Computed values

LiBiTe2 (R-3m) (temperature: 300, doping: 20) was studied in a constant relaxation time in r²SCAN with spin-orbit coupling, where its constant-relaxation-time thermoelectric power for 10²⁰ electrons/cm³ at 300 K equals -70 μV K⁻¹ and its Seebeck coefficient at 300 K and a hole concentration of 10²⁰ cm⁻³ in the constant relaxation time approximation equals 165 μV K⁻¹.